1. ScAgAl in P-6m2, no. 187: optB88-vdW unit cell volume (3 atoms) 56.65 Å³
2. LiEuSb in P63/mmc, no. 194: DFT (r2SCAN) unit cell volume 158.6 Å³, number of atoms in the cell 6
3. BeHgZn2Te4 in C2, no. 5: SevenNet-0 (machine-learned potential) unit cell volume 936.5 Å³, number of formula units Z 4
4. Ba2TaAs3 in Cmcm, no. 63: r2SCAN+rVV10 unit cell volume (24 atoms) 677.0 Å³
5. Fr2CuI5 in Fmmm, no. 69: r2SCAN+rVV10 unit cell volume 1485 Å³, number of atoms in the cell 32
6. HfAuMn in I4mm, no. 107: DFT (PBEsol) (remark: not the ground state) unit cell volume 101.1 Å³, number of formula units Z 2, volume per atom 16.85 Å³
7. CrFeZnIn in P4mm: DFT (PBE) unit cell volume (4 atoms) 61.36 Å³
8. TbTiO3F in C2/m, no. 12: DFT (r2SCAN) unit cell volume 327.6 Å³, number of atoms in the cell 24, volume per atom 13.65 Å³
9. YMoN3 in P21/m, no. 11: hybrid DFT (HSE06) unit cell volume (Z = 2) 152.0 Å³
10. InGaCdO4 in R3m, no. 160: DFT (PBE) unit cell volume (hexagonal axes, Z = 3) 278.1 Å³
11. Tl2AgVO4 in P21/m, no. 11: r2SCAN+rVV10 unit cell volume (16 atoms) 266.9 Å³
12. FeAlO3 in R-3, no. 148: hybrid DFT (HSE06) unit cell volume (hexagonal axes, 30 atoms) 279.3 Å³
13. Co2NiPtSi8 in P2/m, no. 10: DFT (PBE) unit cell volume 165.4 Å³, number of formula units Z 1
14. K2Li2SSe in P4mm: DFT (r2SCAN) unit cell volume 137.3 Å³, number of atoms in the cell 6
15. CaHfSb2 in R3m, no. 160: r2SCAN+rVV10 unit cell volume (hexagonal axes) 336.1 Å³, number of atoms in the cell 12, volume per atom 28.01 Å³
16. Ti2AlAg in P4/mmm: PET-OMAD-S (machine-learned potential) unit cell volume (Z = 1) 63.80 Å³, volume per atom 15.95 Å³